Cu<sub>2</sub>O in P2<sub>1</sub>/m; r2SCAN + spin-orbit coupling (remark: The undoped crystal's own electrons and holes change the coefficient by 10 μV/K or more up to 10²⁰ per cm³ at 300 K, up to 10²⁰ at 600 K and up to 10²¹ at 900 K, and the second set's often at heavier doping and lower temperature too. Those values, of which some even have their sign reversed, hang on the overlap, and on giving electrons and holes the same relaxation time. r2SCAN can close a real gap. HSE06 gives these bands a gap of 0.35 eV); intrinsic Seebeck coefficient at 300 K with DOS scattering -77 μV K⁻¹; intrinsic Seebeck coefficient at 600 K with DOS scattering -83 μV K⁻¹; intrinsic Seebeck coefficient at 900 K with DOS scattering -68 μV K⁻¹
BiGaSe<sub>3</sub> in Ama2; HSE06 + spin-orbit coupling; intrinsic Seebeck coefficient at 900 K with DOS scattering -746 μV K⁻¹
CaBiCuS3 in P21/m; r2SCAN + spin-orbit coupling (remark: The undoped crystal's own electrons and holes change the coefficient by 10 μV/K or more up to 10¹⁹ per cm³ at 600 K and up to 10²⁰ at 900 K, and the second set's often at heavier doping and lower temperature too. Those values, of which some even have their sign reversed, hang on the gap, and on giving electrons and holes the same relaxation time. r2SCAN usually makes a gap too narrow. HSE06 gives these bands a gap of 1.22 eV); intrinsic Seebeck coefficient at 300 K with DOS scattering -816 μV K⁻¹; intrinsic Seebeck coefficient at 600 K with DOS scattering -335 μV K⁻¹; intrinsic Seebeck coefficient at 900 K with DOS scattering -180 μV K⁻¹
Ta<sub>2</sub>PdSe<sub>2</sub>S<sub>4</sub> in C2/m; r2SCAN + spin-orbit coupling (remark: The undoped crystal's own electrons and holes change the coefficient by 10 μV/K or more up to 10²⁰ per cm³ at 300 K, up to 10²⁰ at 600 K and up to 10²¹ at 900 K, and the second set's often at heavier doping and lower temperature too. Those values, of which some even have their sign reversed, hang on the overlap, and on giving electrons and holes the same relaxation time. r2SCAN can close a real gap. HSE06 gives these bands no gap); intrinsic Seebeck coefficient at 300 K with DOS scattering 11 μV K⁻¹; intrinsic Seebeck coefficient at 600 K with DOS scattering 37 μV K⁻¹; intrinsic Seebeck coefficient at 900 K with DOS scattering 42 μV K⁻¹
WMo<sub>2</sub>Se<sub>2</sub>S<sub>4</sub> in P3m1; r2SCAN + spin-orbit coupling (remark: The undoped crystal's own electrons and holes change the coefficient by 10 μV/K or more up to 10¹⁹ per cm³ at 900 K, and the second set's often at heavier doping and lower temperature too. Those values hang on the gap, and on giving electrons and holes the same relaxation time. r2SCAN usually makes a gap too narrow. HSE06 gives these bands a gap of 1.08 eV); intrinsic Seebeck coefficient at 600 K with DOS scattering -328 μV K⁻¹; intrinsic Seebeck coefficient at 900 K with DOS scattering -256 μV K⁻¹
TmPdAs in Pnma; r2SCAN + spin-orbit coupling (remark: The undoped crystal's own electrons and holes change the coefficient by 10 μV/K or more up to 10¹⁹ per cm³ at 300 K, up to 10²⁰ at 600 K and up to 10²⁰ at 900 K, and the second set's often at heavier doping and lower temperature too. Those values, of which some even have their sign reversed, hang on the gap, and on giving electrons and holes the same relaxation time. r2SCAN usually makes a gap too narrow. In the DFT code and without spin-orbit coupling, HSE06 gives these bands no gap); intrinsic Seebeck coefficient at 300 K with DOS scattering 36 μV K⁻¹; intrinsic Seebeck coefficient at 600 K with DOS scattering 71 μV K⁻¹; intrinsic Seebeck coefficient at 900 K with DOS scattering 76 μV K⁻¹
half-Heusler TiPtSn; r2SCAN + spin-orbit coupling (remark: The undoped crystal's own electrons and holes change the coefficient by 10 μV/K or more up to 10¹⁸ per cm³ at 600 K and up to 10¹⁹ at 900 K, and the second set's often at heavier doping and lower temperature too. Those values hang on the gap, and on giving electrons and holes the same relaxation time); intrinsic Seebeck coefficient at 600 K with DOS scattering 115 μV K⁻¹; intrinsic Seebeck coefficient at 900 K with DOS scattering 203 μV K⁻¹
CoSc<sub>7</sub>Br<sub>12</sub> in R-3; r2SCAN + spin-orbit coupling (remark: The undoped crystal's own electrons and holes change the coefficient by 10 μV/K or more up to 10¹⁹ per cm³ at 300 K, up to 10²¹ at 600 K and up to 10²¹ at 900 K, and the second set's often at heavier doping and lower temperature too. Those values hang on the gap, and on giving electrons and holes the same relaxation time. r2SCAN usually makes a gap too narrow. HSE06 gives these bands a gap of 0.64 eV); intrinsic Seebeck coefficient at 300 K with DOS scattering 215 μV K⁻¹; intrinsic Seebeck coefficient at 600 K with DOS scattering 172 μV K⁻¹; intrinsic Seebeck coefficient at 900 K with DOS scattering 155 μV K⁻¹
HfZnPN in R-3m; r2SCAN + spin-orbit coupling (remark: The undoped crystal's own electrons and holes change the coefficient by 10 μV/K or more up to 10¹⁹ per cm³ at 600 K and up to 10²⁰ at 900 K, and the second set's often at heavier doping and lower temperature too. Those values hang on the gap, and on giving electrons and holes the same relaxation time. r2SCAN usually makes a gap too narrow. HSE06 gives these bands a gap of 0.78 eV); intrinsic Seebeck coefficient at 300 K with DOS scattering 538 μV K⁻¹; intrinsic Seebeck coefficient at 600 K with DOS scattering 272 μV K⁻¹; intrinsic Seebeck coefficient at 900 K with DOS scattering 188 μV K⁻¹
Ag2MgGeSe4 in I-4; r2SCAN + spin-orbit coupling (remark: The undoped crystal's own electrons and holes change the coefficient by 10 μV/K or more up to 10¹⁸ per cm³ at 900 K, and the second set's often at heavier doping and lower temperature too. Those values hang on the gap, and on giving electrons and holes the same relaxation time. r2SCAN usually makes a gap too narrow. HSE06 gives these bands a gap of 1.54 eV); intrinsic Seebeck coefficient at 600 K with DOS scattering -804 μV K⁻¹; intrinsic Seebeck coefficient at 900 K with DOS scattering -516 μV K⁻¹
naldrettite (Pd<sub>2</sub>Sb); r2SCAN + spin-orbit coupling (remark: The undoped crystal's own electrons and holes change the coefficient by 10 μV/K or more up to 10²¹ per cm³ at 300 K, up to 10²¹ at 600 K and up to 10²¹ at 900 K, and the second set's often at heavier doping and lower temperature too. Those values, of which some even have their sign reversed, hang on the overlap, and on giving electrons and holes the same relaxation time. HSE06 gives these bands no gap); intrinsic Seebeck coefficient at 300 K with DOS scattering -4 μV K⁻¹; intrinsic Seebeck coefficient at 600 K with DOS scattering -11 μV K⁻¹; intrinsic Seebeck coefficient at 900 K with DOS scattering -15 μV K⁻¹
Sr2Sb in I4/mmm; r2SCAN + spin-orbit coupling (remark: The undoped crystal's own electrons and holes change the coefficient by 10 μV/K or more up to 10²⁰ per cm³ at 300 K, up to 10²¹ at 600 K and up to 10²¹ at 900 K, and the second set's often at heavier doping and lower temperature too. Those values, of which some even have their sign reversed, hang on the overlap, and on giving electrons and holes the same relaxation time. r2SCAN can close a real gap); intrinsic Seebeck coefficient at 300 K with DOS scattering 6 μV K⁻¹; intrinsic Seebeck coefficient at 600 K with DOS scattering -11 μV K⁻¹; intrinsic Seebeck coefficient at 900 K with DOS scattering -25 μV K⁻¹
AgHg2AlSe4 in I-42m; HSE06 + spin-orbit coupling; intrinsic Seebeck coefficient at 600 K with DOS scattering -736 μV K⁻¹; intrinsic Seebeck coefficient at 900 K with DOS scattering -467 μV K⁻¹
theta-TaN in P-6m2; r2SCAN + spin-orbit coupling (remark: The undoped crystal's own electrons and holes change the coefficient by 10 μV/K or more up to 10¹⁹ per cm³ at 300 K, up to 10²⁰ at 600 K and up to 10²⁰ at 900 K, and the second set's often at heavier doping and lower temperature too. Those values hang on the overlap, and on giving electrons and holes the same relaxation time. r2SCAN can close a real gap. HSE06 gives these bands no gap); intrinsic Seebeck coefficient at 300 K with DOS scattering 60 μV K⁻¹; intrinsic Seebeck coefficient at 600 K with DOS scattering 52 μV K⁻¹; intrinsic Seebeck coefficient at 900 K with DOS scattering 48 μV K⁻¹
DyH3 in P-3c1; HSE06; intrinsic Seebeck coefficient at 300 K with DOS scattering 126 μV K⁻¹; intrinsic Seebeck coefficient at 600 K with DOS scattering 82 μV K⁻¹; intrinsic Seebeck coefficient at 900 K with DOS scattering 65 μV K⁻¹
BaAuTeF in P4/nmm; r2SCAN + spin-orbit coupling (remark: The undoped crystal's own electrons and holes change the coefficient by 10 μV/K or more up to 10¹⁸ per cm³ at 900 K, and the second set's often at heavier doping and lower temperature too. Those values hang on the gap, and on giving electrons and holes the same relaxation time. r2SCAN usually makes a gap too narrow. HSE06 gives these bands a gap of 1.33 eV); intrinsic Seebeck coefficient at 600 K with DOS scattering -489 μV K⁻¹; intrinsic Seebeck coefficient at 900 K with DOS scattering -354 μV K⁻¹